Calculated properties

At the r2SCAN+rVV10 level, CsRbMoS4 in P21/m shows a m_e* of 2.80 m0.
According to PBEsol+D3(BJ), AgCuAl2O4 in P-6m2 has a m_e* of 0.69 m0.
At the r2SCAN+rVV10 level, NaSr2BiO in P4/mmm shows a m_e* of 0.20 m0.
At the r2SCAN level, CsRbNaF3 in P21/m shows a m_e* of 0.50 m0.
At the r2SCAN+rVV10 level, Cs4PdAs2S8 in P-1 shows a m_e* of 4.50 m0.
At the r2SCAN+U+rVV10 level, CaCr2F12 in P-1 shows a m_e* of 12.00 m0.
At the r2SCAN+rVV10 level, BaAsS3 in P21/c shows a m_e* of 2.70 m0.
According to r2SCAN+rVV10, C6H12O2 in P-1 has a m_e* of 6.70 m0.
At the r2SCAN+U level, MnAlO3 in P-1 shows a m_e* of 7.60 m0.
According to HSE06+D3(BJ), C12H12Cl4N2Ni in P-1 (in the unit cell of C12H12Cl4N2Pd) has a m_e* of 1.13 m0.
According to HISS, In2PbGeI4Br2 in Cm has a m_e* of 0.45 m0.
According to r2SCAN, Cu2V2O7 in C2/c has a m_e* of 3.20 m0.